[AM05] Ga2AlAs3 [Cm]: volume of the unit cell = 559.4 Å³, number of formula units Z = 4